First-principles data

crystal; space group; functional; result
RhPt2Sn; P4/mmm, No. 123; DFT (PBEsol); "unit cell volume 62.46 Å³; number of formula units Z 1; volume per atom 15.61 Å³"
Na3LiBr4; P-43m; DFT (PBEsol); "unit cell volume 256.2 Å³; number of formula units Z 1"
Rb2Mn2US6; C2/m, No. 12; r²SCAN+rVV10; unit cell volume (Z = 2) 562.3 Å³
BaLiBi; P63/mmc, No. 194; WC; "unit cell volume 193.7 Å³; number of atoms in the cell 6"